{"compound": "tetragonal ordered GaSb₀.₄As₀.₆", "space_group": "I4̄m2, tetragonal", "method": "r2SCAN", "remark": "without LO-TO splitting", "highest-frequency Γ mode without LO–TO splitting [cm-1]": 261}